formula, method, remark, result
film of trigonal HfS2(0001) on monoclinic Ba2Bi2O5(100), r2SCAN+rVV10 with HSE06 band edges, -, VBO (HfS2 relative to Ba2Bi2O5) 0.760 eV; CBO (HfS2 relative to Ba2Bi2O5) -0.123 eV
film of orthorhombic AlGaN2(100) [wurtzite (11-20)] on cubic MgS(100), r2SCAN+rVV10 with HSE06 band edges, -, VBO (AlGaN2 relative to MgS) -0.00584 eV; CBO (AlGaN2 relative to MgS) 0.548 eV
R-3c TeO3(11-20) on P3121 Te(10-10), r2SCAN+rVV10 with HSE06 band edges, -, VBO (TeO3 relative to Te) -3.57 eV; CBO (TeO3 relative to Te) -0.84 eV
"film of tetragonal Cu2HgSiTe4(001) on cubic InP(100), lattice match 2", r2SCAN+rVV10 with HSE06 band edges, -, VBO (Cu2HgSiTe4 relative to InP) -0.164 eV; CBO (Cu2HgSiTe4 relative to InP) -0.853 eV
P4mm PbTiO3(100) on P63mc CdSe(0001)A, r2SCAN+rVV10 with HSE06 band edges, -, VBO (PbTiO3 relative to CdSe) -0.81 eV; CBO (PbTiO3 relative to CdSe) 0.59 eV
"Fm-3m NaBr(100) on P-3m1 La2O2S(01-11), fit 2", r2SCAN+rVV10 with HSE06 band edges, -, VBO (NaBr relative to La2O2S) -1.16 eV; CBO (NaBr relative to La2O2S) 0.0969 eV
film of orthorhombic MoO3(100) on TiSi2-type RuAl2(001), r2SCAN+rVV10 with HSE06 band edges, -, VBO (MoO3 relative to RuAl2) -3.40 eV; CBO (MoO3 relative to RuAl2) -0.791 eV
film of tetragonal ThOTe(001) on hexagonal MoSe2(0001), r2SCAN+rVV10 with HSE06 band edges, -, VBO (ThOTe relative to MoSe2) -0.127 eV; CBO (ThOTe relative to MoSe2) -0.987 eV
film of cubic PbS(100) on tetragonal CdSnP2(100), r2SCAN+rVV10 with HSE06 band edges, -, VBO (PbS relative to CdSnP2) 1.27 eV
P63/mmc MoS2(0001) on P-4m2 AlGaAs2(112) [zincblende (110)], r2SCAN+rVV10 with HSE06 band edges, -, VBO (MoS2 relative to AlGaAs2) -0.23 eV; CBO (MoS2 relative to AlGaAs2) -0.53 eV
film of tetragonal AgInS2(110) on cubic GaAs(110), r2SCAN+rVV10, not checked against measurements, VBO (AgInS2 relative to GaAs) -0.66 eV; CBO (AgInS2 relative to GaAs) -0.79 eV
F-43m BeTe(110) on I-42d CuInS2(110), r2SCAN+rVV10, -, VBO (BeTe relative to CuInS2) 0.19 eV
film of cubic KCl(100) on orthorhombic K2S3(110), r2SCAN+rVV10 with HSE06 band edges, -, VBO (KCl relative to K2S3) -2.81 eV; CBO (KCl relative to K2S3) 1.42 eV
film of tetragonal AgGaS2(110) on tetragonal CdSiAs2(110), r2SCAN+rVV10 with dielectric-dependent hybrid r2SCAN band edges, this method missed its lab check, VBO (AgGaS2 relative to CdSiAs2) -1.03 eV; CBO (AgGaS2 relative to CdSiAs2) 0.08 eV
film of trigonal GeO2(10-10) on orthorhombic Ca2SnO4(010), r2SCAN+rVV10 with HSE06 band edges, -, VBO (GeO2 relative to Ca2SnO4) -0.956 eV; CBO (GeO2 relative to Ca2SnO4) 0.00162 eV
film of perovskite YScO3(100) on monoclinic LaTaO4(100), r2SCAN+rVV10 with HSE06 band edges, -, VBO (YScO3 relative to LaTaO4) 0.692 eV; CBO (YScO3 relative to LaTaO4) 2.00 eV
F-43m InP(110) on Pnma SnSe(100), r2SCAN+rVV10 with HSE06 band edges, -, VBO (InP relative to SnSe) -0.22 eV; CBO (InP relative to SnSe) 0.18 eV
film of tetragonal SnO2(100) on rhombohedral AlF3(01-12), r2SCAN+rVV10 with HSE06 band edges, -, VBO (SnO2 relative to AlF3) 2.14 eV; CBO (SnO2 relative to AlF3) -5.75 eV
C2/m Al2O3(100) on I-42d CuInTe2(001), r2SCAN+rVV10 with HSE06 band edges, -, VBO (Al2O3 relative to CuInTe2) -2.40 eV; CBO (Al2O3 relative to CuInTe2) 3.41 eV
film of cubic C(110) on monoclinic As2Se3(010), r2SCAN+rVV10 with HSE06 band edges, -, VBO (C relative to As2Se3) -0.63 eV; CBO (C relative to As2Se3) 2.71 eV
"F-43m BAs(111)B on F-43m BeS(111)A, fit 4", r2SCAN+rVV10 with dielectric-dependent hybrid r2SCAN band edges, not checked against measurements, VBO (BAs relative to BeS) 2.33 eV
film of orthorhombic Rb2PtS2(011) on hexagonal CdS(10-10), r2SCAN+rVV10 with HSE06 band edges, -, VBO (Rb2PtS2 relative to CdS) 1.81 eV; CBO (Rb2PtS2 relative to CdS) 2.02 eV
film of trigonal MgAl2C2(0001) on rutile CoF2(101), r2SCAN+rVV10 with HSE06 band edges, -, VBO (MgAl2C2 relative to CoF2) 2.11 eV; CBO (MgAl2C2 relative to CoF2) -0.33 eV
film of cubic PbS(100) on cubic HfO2(111), r2SCAN+rVV10 with HSE06 band edges, -, VBO (PbS relative to HfO2) 2.60 eV
film of cubic BAs(110) on tetragonal AgTaF6(102), r2SCAN+rVV10 with HSE06 band edges, -, VBO (BAs relative to AgTaF6) 2.64 eV; CBO (BAs relative to AgTaF6) -0.804 eV
P42/nmc ZrO2(001) on R-3m BaSiF6(10-10), r2SCAN+rVV10 with HSE06 band edges, -, VBO (ZrO2 relative to BaSiF6) 2.34 eV; CBO (ZrO2 relative to BaSiF6) -2.29 eV
"film of tetragonal ZnSiAs2(100) on tetragonal Si3Ge(110) [diamond structure (100)], lattice match 2", r2SCAN+rVV10 with dielectric-dependent hybrid r2SCAN band edges, not checked against measurements, VBO (ZnSiAs2 relative to Si3Ge) -0.02 eV; CBO (ZnSiAs2 relative to Si3Ge) 0.95 eV
film of cubic BAs(110) on cubic InAs(110), r2SCAN+rVV10 with HSE06 band edges, -, VBO (BAs relative to InAs) -0.164 eV; CBO (BAs relative to InAs) 1.30 eV
film of tetragonal AlGaAs2(100) [zincblende (110)] on trigonal BaMg2Bi2(10-11), r2SCAN+rVV10 with HSE06 band edges, -, VBO (AlGaAs2 relative to BaMg2Bi2) -0.937 eV; CBO (AlGaAs2 relative to BaMg2Bi2) 0.243 eV
film of rhombohedral NaInS2(10-14) on orthorhombic CoAsS(010), r2SCAN+rVV10 with HSE06 band edges, -, VBO (NaInS2 relative to CoAsS) -0.820 eV; CBO (NaInS2 relative to CoAsS) 0.200 eV
F-43m ErNiSb(100) on P4/nmm CaHBr(001), r2SCAN+rVV10 with HSE06 band edges, 4f levels left out, VBO (ErNiSb relative to CaHBr) 4.21 eV; CBO (ErNiSb relative to CaHBr) -0.54 eV
film of orthorhombic Bi2SiO5(100) on tetragonal WO3(001), r2SCAN+rVV10 with HSE06 band edges, -, VBO (Bi2SiO5 relative to WO3) 0.25 eV